DFT results

We ran DFT (r2SCAN) on germanium in copper and found that its dγ_SF/dc is -6.00 mJ/m² per at.%, its SFE of the pure metal is 51.1 mJ/m² and its misfit volume ΔV is 3.68 Å^3.